DFT results

Compound; Space group; Functional; Result
monoclinic SrV(PO4)2; C2/m; r2SCAN+U; "elastic constant (C11) 118 GPa; elastic constant (C12) 58.0 GPa; elastic constant (C13) 26.9 GPa; elastic constant (C22) 228 GPa; elastic constant (C23) 62.0 GPa; elastic constant (C33) 123 GPa"
orthorhombic La2GaAs (lanthanum gallium arsenide); Cmcm; r2SCAN+rVV10; "elastic constant (C11) 109 GPa; elastic constant (C12) 43.4 GPa; elastic constant (C13) 47.5 GPa; elastic constant (C22) 84.7 GPa; elastic constant (C23) 32.9 GPa; elastic constant (C33) 111 GPa"
orthorhombic Sc2AuSi3 (scandium gold silicide); Fmmm; r²SCAN; "elastic constant (C11) 139 GPa; elastic constant (C12) 51.5 GPa; elastic constant (C13) 51.5 GPa; elastic constant (C22) 250 GPa; elastic constant (C23) 127 GPa; elastic constant (C33) 251 GPa"
monoclinic intermetallic Pd6AuSn; C2/m; r²SCAN; "elastic constant (C44) 51.2 GPa; elastic constant (C55) 36.3 GPa; elastic constant (C66) 64.4 GPa; elastic constant (C15) -30.2 GPa; elastic constant (C25) 9.8 GPa; elastic constant (C35) 27.5 GPa"